According to r²SCAN, CaGa2O4 [Pbcm] has an effective mass of holes in the c direction of 3.5 m0, a hole effective mass along b of 11 m0 and an effective mass of holes in the a direction of 11 m0. According to r2SCAN+U, monoclinic CoK2Cl2F2 [C2/m] has a hole effective mass along b of 14 m0 and a hole effective mass at 2 degrees from the crystallographic c direction of 15 m0. According to r2SCAN+rVV10, orthorhombic Nb2Cs5S4Br9 [Immm] has an effective mass of holes in the a direction of 1.1 m0. According to r²SCAN, monoclinic SrMoO3(HAsO4)·H2O [C2/c] has a hole effective mass at 10° from the a* axis of 2.6 m0. At the r2SCAN+rVV10 level, orthorhombic RhFr2O3 [Cmcm] shows an effective mass of holes in the c direction of 8.5 m0 and a hole effective mass along b of 21 m0. According to r2SCAN+rVV10, monoclinic Cs2AsTe3 [P2_1/c] has a hole effective mass at 13 degrees from the crystallographic c direction of 0.85 m0, a hole effective mass along b of 1.7 m0 and a hole effective mass at 13° from the a* axis of 4.0 m0. At the r2SCAN+U level, Ba4CoTi2O10 [Cmce] shows a hole effective mass along b of 7.2 m0, an effective mass of holes in the a direction of 13 m0 and an effective mass of holes in the c direction of 18 m0. At the r2SCAN+rVV10 level, Ba2CeBr8 [C2/m] shows a hole effective mass along b of 0.44 m0 and an effective mass of holes in the c direction of 2.2 m0. According to r2SCAN+U, tetragonal CrGaNiO4 [P4_122] has an effective mass of holes in the c direction of 5.5 m0. According to r2SCAN+U, CaNi4O8 [R-3m] has a hole effective mass in the ab plane of 2.4 m0 and an effective mass of holes in the c direction of 46 m0. At the r²SCAN level, monoclinic CuLiNaH3 [P2_1/m] shows a hole effective mass along b of 0.42 m0, a hole effective mass along a direction 10° from [101] of 3.7 m0 and a hole effective mass along a direction 17° from [10−1] of 9.1 m0. According to r²SCAN, LiAcMgSe3 [P21/m] has an effective hole mass m_h parallel to [101] of 0.39 m0, a hole effective mass along b of 2.0 m0 and a hole effective mass along a direction 5° from [10−1] of 5.5 m0.